{"compound": "NaAgS5", "space_group": "P2/c, monoclinic", "method": "r²SCAN+rVV10 shifted to the HSE06 gap", "calculated offset of the absorption onset above the band gap [eV]": 0.09, "absorption threshold for vertical transitions at α = 10 μm⁻¹ [eV]": 3.44, "α_dir(589 nm) [per μm]": 0.00, "ideal solar cell efficiency for a 0.5 μm thick absorber with direct absorption only [%]": 13.7}
{"compound": "InGaAl2Sb4", "space_group": "P-4m2, tetragonal", "method": "r²SCAN", "atomic volume [Å3/atom]": 30.7}
{"compound": "HgCrF6", "space_group": "R-3, rhombohedral", "method": "r²SCAN", "min. optical phonon freq. at Γ (imag. as negative) [cm^-1]": 97.63}
{"compound": "K2Pt(IO3)6", "space_group": "R-3, rhombohedral", "method": "r²SCAN", "magnetization M [μB per atom]": 0.00}